When KAt (space group F-43m, No. 216) is calculated with HSE06+BSE, the Eb^exc of the direct-exciton ground state is 1.079 eV, the EX (lowest bright state) is 3.073 eV and the real part of the complex refractive index at 589 nm with excitonic effects is 1.932.
We ran r2SCAN on Sc₂SbSe (space group P-6m2, No. 187) and found that its Im ε_inter at ħω = 3 eV is 9.0 and its Im ε_inter at ħω = 5 eV is 8.2.
When CdSb₂ (space group I4₁22, No. 98) (T = 300 K) is calculated with r²SCAN+rVV10, the lattice thermal conductivity along the a axis is 1.4 W/m·K, the LTC along the b-axis is 1.4 W/m·K and the κ_lat (c axis) is 2.5 W/m·K.
When F-43m AlAs(110) on P63/mmc WSe2(0001) is calculated with r²SCAN+rVV10, the work of separation W_sep is 0.239 J m⁻², the closest atomic contact across the interface is 3.47 Å and the interface dipole barrier is 0.0148 eV.
When Ta6Mo12Ga5AlB24 (space group Pmmm) is calculated with r2SCAN, the calculated density is 9.62 g cm⁻³, the energy above the lowest-energy combination of other phases is 48 meV atom⁻¹, the cohesive energy (E_coh) is 6.38 eV per atom and the DOS(EF) is 0.25 per eV per atom.
When BiSb₃Se₆ (space group P2₁/m, No. 11) is calculated with r²SCAN+rVV10, the number of electrons in occupied 4p states per Se atom is 4.5 and the VBM-referenced center of mass of the occupied Se 4p partial DOS is -2.81 eV.
We ran r2SCAN on La₂Pt₂O₅ (space group P4₂/m, No. 84) and found that its ratio of bulk modulus to shear modulus is 2.55, its longitudinal elastic wave velocity (vl) is 4.83 km/s, its transverse speed of sound is 2.45 km/s, its average elastic wave velocity vm is 2.75 km/s, its Debye temperature θD is 338 K and its amorphous limit of the lattice thermal conductivity is 0.92 W/m·K.
We ran PET-OMat-S (machine-learned potential) on Na2ZnSnSe3S (space group Cm) and found that its E_form is -0.75 eV per atom.
When interstitial H in CaAl₂Te₄ (space group P4/nbm, No. 125) is calculated with DD-RSH-CAM, the (−/+) transition level above the valence band is 1.39 eV and the (−/+) transition level below the conduction band is 0.81 eV.
We ran r2SCAN on La3Rh2PdSn3 (space group P-62m) and found that its modulus of elasticity in shear is 39.4 GPa, its tensile modulus is 104 GPa, its Poisson ratio is 0.32, its calculated density is 8.60 g cm⁻³, its bulk modulus (K) is 95.9 GPa and its universal anisotropy is 0.11.
We ran HSE06 on positive charge carriers (holes) in double perovskite Sr₂NdTaO₆ (remark: The holes are so heavy that they may hop rather than move in bands, which the calculation assumes) and found that its max. power factor/τ (T = 300 K) is 17 ×10¹⁰ W/(m K² s), its max. power factor/τ (T = 600 K) is 21 ×10¹⁰ W/(m K² s) and its max. power factor/τ (T = 900 K) is 23 ×10¹⁰ W/(m K² s).
We ran HSE06 with spin–orbit coupling on electrons in Ba3Bi2MgO9 (space group P-3m1) and found that its thermopower S with 1e+18 carriers/cm³ at 900 K is -330 μV/K, its thermopower S with 1e+19 carriers/cm³ at 900 K is -224 μV/K and its thermopower S with 1e+20 carriers/cm³ at 900 K is -82 μV/K.
We ran r2SCAN on Sr4Ir2In3 (space group C2/m) and found that its Sr-4d N(EF) per eV per Sr atom is 0.45, its Ir-5d N(EF) per eV per Ir atom is 0.50, its In-5s N(EF) per eV per In atom is 0.037 and its In-5p N(EF) per eV per In atom is 0.53.
When CoMnCrO₄ (space group P4₁22, No. 91) is calculated with HSE06, the maximum absolute site-projected moment within Mn spheres is 3.35 μ_B, the maximum absolute site-projected moment within Co spheres is 2.49 μ_B and the maximum absolute site-projected moment within Cr spheres is 2.44 μ_B.
When KNbF₆ (space group Fm-3m, No. 225) is calculated with HSE06, the E_form is -3.32 eV per atom.
When positive charge carriers (holes) in Ba₃ZnPtO₆ (space group R-3c, No. 167) is calculated with HSE06 with spin–orbit coupling, the thermopower S with 1e+18 carriers/cm³ at room temperature is 722 μV/K, the thermopower S with 1e+19 carriers/cm³ at room temperature is 524 μV/K, the thermopower S with 1e+20 carriers/cm³ at room temperature is 325 μV/K and the thermopower S with 1e+21 carriers/cm³ at room temperature is 124 μV/K.
When C₁₀H₁₆N₂O₂ (space group P-1, No. 2) (at a pressure of 0.5 GPa) is calculated with TASK, the calculated minimum vertical band gap is 3.808 eV.
We ran r2SCAN on Ca₂Ni₃PdGe₄ (space group P-4m2, No. 115) and found that its modulus of elasticity in shear is 39.3 GPa, its tensile modulus is 105 GPa, its Poisson ratio is 0.33, its calculated density is 6.51 g cm⁻³, its bulk modulus (K) is 103 GPa and its universal anisotropy is 0.92.
We ran r2SCAN on Sc₂RhAl₃ (space group P6₃/mmc, No. 194) and found that its Im ε_inter at ħω = 3 eV is 12 and its Im ε_inter at ħω = 5 eV is 9.4.
When AgCoF₄ (space group C2/m, No. 12) is calculated with r²SCAN+U shifted to the HSE06 gap, the principal refractive index at 589 nm (59° from a) is 1.97, the real part of the refractive index for E ∥ b at 589 nm is 2.08 and the refractive index at 589 nm at 29° to the c axis is 2.56.
When ZrPTe (space group Immm, No. 71) is calculated with r2SCAN, the reflectance at a wavelength of 450 nm is 41 %, the reflectance at a wavelength of 550 nm is 39 %, the reflectance at a wavelength of 633 nm is 42 % and the reflectance at a wavelength of 650 nm is 42 %.
When RbEu₂I₅ (space group P2₁/c, No. 14) is calculated with r²SCAN+rVV10, the EFG tensor eigenvalue Vzz for Rb is 1.74 ×10²¹ V/m², the η of the EFG at Rb is 0.77, the magnitude of CQ(Rb) is 5.61 MHz and the max. NQR freq. (Rb) is 3.07 MHz.
We ran HSE12 on AuAlSe₂ (space group I-42d, No. 122) and found that its calculated band gap is 1.42 eV.
We ran r²SCAN+rVV10 on hexagonal Ti(0001)/spinel MgIn₂S₄(100) and found that its closest atomic contact across the interface is 2.32 Å.